{"formula": "AlCu", "sg": "P2/m", "xc": "DFT-PBEsol", "density of electronic states g(E) within roughly 0.2 eV on either side of the Fermi level [states/eV per atom]": 0.325}
{"formula": "Ba2FeMnO6", "sg": "P4/mmm", "xc": "DFT-PBE", "density of electronic states g(E) within roughly 0.2 eV on either side of the Fermi level [states/eV per atom]": 0.317, "spin polarisation of the electronic states near the Fermi level [%]": 66.54, "largest local magnetic moment (spin contribution) [Bohr magnetons]": 3.070}
{"formula": "discandium carbide", "sg": "P-3m1", "xc": "r²SCAN+rVV10", "density of electronic states g(E) within roughly 0.2 eV on either side of the Fermi level [states/eV per atom]": 0.757, "average electron speed at the Fermi level [10⁵ m/s]": 2.278}
{"formula": "C2HfTa", "sg": "P-3m1", "xc": "DFT (LDA)", "density of electronic states g(E) within roughly 0.2 eV on either side of the Fermi level [states/eV per atom]": 0.293, "average electron speed at the Fermi level [10⁵ m/s]": 5.885}
{"formula": "TiCl3", "case": "sheet", "xc": "DFT-PBEsol", "density of electronic states g(E) within roughly 0.2 eV on either side of the Fermi level [states/eV per atom]": 0.640, "spin polarisation of the electronic states near the Fermi level [%]": 99.81, "largest local magnetic moment (spin contribution) [Bohr magnetons]": 0.724}
{"formula": "HfMoN4Ti2", "sg": "I-4m2", "case": "cell parameters taken from HfZrTi2N4", "xc": "DFT (r2SCAN)", "density of electronic states g(E) within roughly 0.2 eV on either side of the Fermi level [states/eV per atom]": 0.616}
{"formula": "NiRu", "sg": "P4/mmm", "xc": "WC", "density of electronic states g(E) within roughly 0.2 eV on either side of the Fermi level [states/eV per atom]": 1.290, "average electron speed at the Fermi level [10⁵ m/s]": 3.948}
{"formula": "Cr3Si-type AlMo3", "case": "under an applied pressure of 3 GPa", "xc": "DFT-PBEsol", "density of electronic states g(E) within roughly 0.2 eV on either side of the Fermi level [states/eV per atom]": 0.410}
{"formula": "rocksalt gadolinium monosulfide", "xc": "DFT-PBEsol", "remark": "not the ground state", "density of electronic states g(E) within roughly 0.2 eV on either side of the Fermi level [states/eV per atom]": 0.771, "average electron speed at the Fermi level [10⁵ m/s]": 4.610, "spin polarisation of the electronic states near the Fermi level [%]": -51.13, "largest local magnetic moment (spin contribution) [Bohr magnetons]": 6.771}
{"formula": "Ir2CuAl", "sg": "P3m1", "xc": "DFT-PBE", "density of electronic states g(E) within roughly 0.2 eV on either side of the Fermi level [states/eV per atom]": 0.874, "average electron speed at the Fermi level [10⁵ m/s]": 2.689}
{"formula": "nickel monoantimonide", "sg": "P6_3/mmc", "case": "cell parameters taken from NiAs", "xc": "r²SCAN+rVV10", "density of electronic states g(E) within roughly 0.2 eV on either side of the Fermi level [states/eV per atom]": 0.262, "largest local magnetic moment (spin contribution) [Bohr magnetons]": 0.000}
{"formula": "NiAs-type CuSn", "xc": "DFT-PBEsol", "density of electronic states g(E) within roughly 0.2 eV on either side of the Fermi level [states/eV per atom]": 0.313, "average electron speed at the Fermi level [10⁵ m/s]": 11.32, "ħω_p (directional average) [eV]": 8.242, "ħω_p,ab [eV]": 8.555, "c-axis Drude plasma frequency [eV]": 7.579, "ρ_0λ averaged over transport directions [10⁻¹⁶ Ω m²]": 8.924}
{"formula": "rocksalt scandium monosulphide", "case": "under biaxial strain of +3% in the (111) plane", "xc": "DFT-PBE", "density of electronic states g(E) within roughly 0.2 eV on either side of the Fermi level [states/eV per atom]": 0.509, "average electron speed at the Fermi level [10⁵ m/s]": 7.273, "ħω_p (directional average) [eV]": 6.488, "ħω_p,ab [eV]": 6.457, "c-axis Drude plasma frequency [eV]": 6.550, "ρ_0λ averaged over transport directions [10⁻¹⁶ Ω m²]": 9.009}
{"formula": "omega-phase titanium", "case": "uniaxially strained by +1% along [1-100], zero transverse strain", "xc": "DFT (LDA)", "density of electronic states g(E) within roughly 0.2 eV on either side of the Fermi level [states/eV per atom]": 0.988, "average electron speed at the Fermi level [10⁵ m/s]": 2.368, "strain energy per atom [meV atom⁻¹]": 0.547, "uniaxial stress (tension positive) [GPa]": 1.993}
{"formula": "beta-lithium aluminide", "sg": "Fd-3m", "xc": "RPBE+SOC", "density of electronic states g(E) within roughly 0.2 eV on either side of the Fermi level [states/eV per atom]": 0.170, "average electron speed at the Fermi level [10⁵ m/s]": 5.419}
{"formula": "AgIr", "sg": "P-6m2", "xc": "DFT-PBEsol", "density of electronic states g(E) within roughly 0.2 eV on either side of the Fermi level [states/eV per atom]": 1.153, "average electron speed at the Fermi level [10⁵ m/s]": 3.260, "ħω_p (directional average) [eV]": 6.112, "ħω_p,ab [eV]": 7.143, "c-axis Drude plasma frequency [eV]": 3.169, "ρ_0λ averaged over transport directions [10⁻¹⁶ Ω m²]": 7.491}
{"formula": "Al2CNTi4", "sg": "P-3m1", "xc": "DFT (r2SCAN)", "density of electronic states g(E) within roughly 0.2 eV on either side of the Fermi level [states/eV per atom]": 0.428}
{"formula": "RuSiV", "sg": "F-43m", "xc": "DFT (r2SCAN)", "density of electronic states g(E) within roughly 0.2 eV on either side of the Fermi level [states/eV per atom]": 1.502, "average electron speed at the Fermi level [10⁵ m/s]": 2.383}
{"formula": "delta′-NbN", "sg": "P63/mmc", "xc": "revPBE", "density of electronic states g(E) within roughly 0.2 eV on either side of the Fermi level [states/eV per atom]": 0.210, "average electron speed at the Fermi level [10⁵ m/s]": 4.365}
{"formula": "InLi2Rh", "sg": "F-43m", "xc": "DFT (LDA)", "density of electronic states g(E) within roughly 0.2 eV on either side of the Fermi level [states/eV per atom]": 0.344, "average electron speed at the Fermi level [10⁵ m/s]": 7.741}
{"formula": "AgCoCuMo", "sg": "F-43m", "xc": "DFT-PBE", "density of electronic states g(E) within roughly 0.2 eV on either side of the Fermi level [states/eV per atom]": 1.038, "average electron speed at the Fermi level [10⁵ m/s]": 1.933, "spin polarisation of the electronic states near the Fermi level [%]": -60.19, "largest local magnetic moment (spin contribution) [Bohr magnetons]": 0.800}
{"formula": "TiNbCu2", "sg": "P-6m2", "xc": "DFT-PBEsol", "density of electronic states g(E) within roughly 0.2 eV on either side of the Fermi level [states/eV per atom]": 1.002, "ħω_p (directional average) [eV]": 4.575, "ħω_p,ab [eV]": 4.645, "c-axis Drude plasma frequency [eV]": 4.431, "ρ_0λ averaged over transport directions [10⁻¹⁶ Ω m²]": 9.132, "product of resistivity and electron mean free path in the ab plane [10⁻¹⁶ Ω m²]": 8.378}
{"formula": "B2 cobalt monoaluminide", "measured": "Young's modulus 300 GPa", "xc": "DFT-PBE", "density of electronic states g(E) within roughly 0.2 eV on either side of the Fermi level [states/eV per atom]": 0.429, "average electron speed at the Fermi level [10⁵ m/s]": 2.838, "modulus of rigidity (Hill average) [GPa]": 109.7, "Hill Young's modulus E_H [GPa]": 273.6, "C11 [GPa]": 280.5, "C12 [GPa]": 130.1}
{"formula": "GeNiPtSi", "sg": "Pmc2_1", "case": "+1% (001) biaxial strain, out-of-plane dimension fixed", "xc": "vdW-DF-C09", "density of electronic states g(E) within roughly 0.2 eV on either side of the Fermi level [states/eV per atom]": 0.267}